DFT (r2SCAN) predicts that CuZn2MnSe4 (#121) has a highest phonon frequency ω_max of 243 1/cm, an average phonon frequency of 149 1/cm, a Debye temperature from the mean lattice vibrational frequency of 286 K, a largest gap in the phonon spectrum of 13 1/cm, a phonon zero-point energy EZP of 27.7 meV/atom and a constant-volume specific heat capacity at 298 K of 0.336 kJ/(kg K). r²SCAN+rVV10 predicts that MgCdTeSe (Cc) has a highest phonon frequency ω_max of 308 1/cm, a highest LO phonon frequency at Γ of 308 1/cm, an average phonon frequency of 144 1/cm, a Debye temperature from the mean lattice vibrational frequency of 276 K, a largest gap in the phonon spectrum of 56 1/cm and a phonon zero-point energy EZP of 26.8 meV/atom. r²SCAN+U gives Sr3MgCoO6 (C2/c) a highest phonon frequency ω_max of 622 1/cm, a highest LO phonon frequency at Γ of 622 1/cm, an average phonon frequency of 316 1/cm, a Debye temperature from the mean lattice vibrational frequency of 606 K, a largest gap in the phonon spectrum of 16 1/cm and a phonon zero-point energy EZP of 58.8 meV/atom. r²SCAN+rVV10 gives ReO3Cl (#14) a highest phonon frequency ω_max of 1045 1/cm, an average phonon frequency of 360 1/cm, a Debye temperature from the mean lattice vibrational frequency of 691 K, a largest gap in the phonon spectrum of 512 1/cm, a phonon zero-point energy EZP of 67.0 meV/atom and a constant-volume specific heat capacity at 298 K of 0.351 kJ/(kg K). r²SCAN+U predicts that SnVO4 (#109) has a highest phonon frequency ω_max of 800 1/cm, an average phonon frequency of 387 1/cm, a Debye temperature from the mean lattice vibrational frequency of 743 K, a largest gap in the phonon spectrum of 8 1/cm, a phonon zero-point energy EZP of 72.1 meV/atom and a constant-volume specific heat capacity at 298 K of 0.473 kJ/(kg K). DFT (r2SCAN) gives Ba2SiO2S2 (#11) a highest phonon frequency ω_max of 938 1/cm, a highest LO phonon frequency at Γ of 938 1/cm, an average phonon frequency of 279 1/cm, a Debye temperature from the mean lattice vibrational frequency of 536 K, a largest gap in the phonon spectrum of 237 1/cm and a phonon zero-point energy EZP of 51.9 meV/atom. DFT (r2SCAN) predicts that BaGd2PtO5 (#127) has a highest phonon frequency ω_max of 725 1/cm, an average phonon frequency of 269 1/cm, a Debye temperature from the mean lattice vibrational frequency of 517 K, a largest gap in the phonon spectrum of 125 1/cm, a phonon zero-point energy EZP of 50.1 meV/atom and a constant-volume specific heat capacity at 298 K of 0.260 kJ/(kg K). DFT (r2SCAN) gives Cs3P6N11 (#213) a highest phonon frequency ω_max of 1240 1/cm, an average phonon frequency of 544 1/cm, a Debye temperature from the mean lattice vibrational frequency of 1043 K, a largest gap in the phonon spectrum of 55 1/cm, a phonon zero-point energy EZP of 101.2 meV/atom and a constant-volume specific heat capacity at 298 K of 0.403 kJ/(kg K). DFT (r2SCAN) predicts that FeTi3S6 (#163) (remark: may be too low, without LO-TO splitting) has a highest phonon frequency ω_max of 375 1/cm. DFT (r2SCAN) gives MgInAlS4 (#82) a highest phonon frequency ω_max of 486 1/cm, a highest LO phonon frequency at Γ of 486 1/cm, an average phonon frequency of 244 1/cm, a Debye temperature from the mean lattice vibrational frequency of 468 K, a largest gap in the phonon spectrum of 19 1/cm and a phonon zero-point energy EZP of 45.3 meV/atom. DFT (r2SCAN) predicts that RbZn(HSeO3)2Br (#13) has a highest phonon frequency ω_max of 3190 1/cm, a highest LO phonon frequency at Γ of 3188 1/cm, an average phonon frequency of 508 1/cm, a Debye temperature from the mean lattice vibrational frequency of 974 K, a largest gap in the phonon spectrum of 1868 1/cm and a phonon zero-point energy EZP of 94.4 meV/atom. DFT (r2SCAN) predicts that double perovskite strontium yttrium tantalate has a highest phonon frequency ω_max of 800 1/cm, an average phonon frequency of 300 1/cm, a Debye temperature from the mean lattice vibrational frequency of 576 K, a largest gap in the phonon spectrum of 124 1/cm, a phonon zero-point energy EZP of 55.9 meV/atom and a constant-volume specific heat capacity at 298 K of 0.377 kJ/(kg K). DFT (r2SCAN) gives GdBiO4 (P21/c) a highest phonon frequency ω_max of 663 1/cm, a highest LO phonon frequency at Γ of 663 1/cm, an average phonon frequency of 312 1/cm, a Debye temperature from the mean lattice vibrational frequency of 599 K, a largest gap in the phonon spectrum of 0 1/cm and a phonon zero-point energy EZP of 58.0 meV/atom. DFT (r2SCAN) predicts that S-phase MgCuAl2 has a highest phonon frequency ω_max of 342 1/cm, an average phonon frequency of 215 1/cm, a Debye temperature from the mean lattice vibrational frequency of 412 K, a largest gap in the phonon spectrum of 10 1/cm, a phonon zero-point energy EZP of 40.0 meV/atom and a constant-volume specific heat capacity at 298 K of 0.639 kJ/(kg K). r²SCAN+rVV10 predicts that RbPSeS2 (Immm) has a highest phonon frequency ω_max of 680 1/cm, a highest LO phonon frequency at Γ of 680 1/cm, an average phonon frequency of 206 1/cm, a Debye temperature from the mean lattice vibrational frequency of 395 K, a largest gap in the phonon spectrum of 99 1/cm and a phonon zero-point energy EZP of 38.3 meV/atom. DFT (r2SCAN) predicts that Ti2Si (#189) has a highest phonon frequency ω_max of 496 1/cm, an average phonon frequency of 265 1/cm, a Debye temperature from the mean lattice vibrational frequency of 508 K, a largest gap in the phonon spectrum of 54 1/cm, a phonon zero-point energy EZP of 49.3 meV/atom and a constant-volume specific heat capacity at 298 K of 0.523 kJ/(kg K).